HfTiO4 (Pmn21)
functional: MACE-MPA-0 (machine-learned potential)
unit-cell volume (12 atoms): 230.8 Å³

SrZnSn2 (P21/m)
functional: PBEsol
unit cell volume: 211.5 Å³
number of atoms in the cell: 8

Ga2STe2 (Cc)
functional: PBEsol
unit-cell volume (20 atoms): 561.8 Å³

HfZr2TaS8 (P2/m)
functional: PBE+D3(BJ)
cell volume: 248.8 Å³
number of atoms in the cell: 12
volume per atom: 20.73 Å³

Na2In2SiGe3O12 (P1)
functional: r²SCAN
unit cell volume: 246.8 Å³
number of formula units Z: 1
volume per atom: 12.34 Å³

Cd3ZnTe4 (Pm)
functional: LDA
unit cell volume: 254.3 Å³
number of atoms in the cell: 8

Nb3VSi2Sn2 (P-6m2)
functional: PET-OMat-S (machine-learned potential)
conventional cell volume: 301.4 Å³
number of formula units Z: 2
volume per atom: 18.84 Å³

LaNiAl6 (P4/mmm)
functional: r²SCAN
cell volume: 148.4 Å³
number of formula units Z: 1
volume per atom: 18.55 Å³

ZnAl2O4 spinel (Fd-3m)
functional: SevenNet-l3i5 (machine-learned potential)
unit cell volume: 546.8 Å³
number of formula units Z: 8

La2In2O4I3Br (I4mm)
functional: rev-vdW-DF2
volume of the conventional unit cell: 572.2 Å³
number of formula units Z: 2
volume per atom: 23.84 Å³

Mg3Ni3As4 (P-43m)
functional: PBEsol
cell volume (Z = 1): 180.4 Å³

Mg2HfO4 (C2/m)
functional: r²SCAN
unit-cell volume: 176.8 Å³
number of formula units Z: 2

ZrTiCl8 (P2)
functional: SevenNet-0+D3(BJ) (machine-learned potential)
unit cell volume: 255.7 Å³
number of formula units Z: 1

hcp La (P63/mmc)
functional: r²SCAN
unit cell volume: 76.59 Å³
number of atoms in the cell: 2

MoSi2-type Hf2Cu (I4/mmm)
functional: r²SCAN+rVV10
unit cell volume (Z = 2): 109.9 Å³
volume per atom: 18.31 Å³

Cu2MgSiS4 (Pmn21)
functional: HSE06
unit-cell volume (Z = 2): 303.7 Å³
volume per atom: 18.98 Å³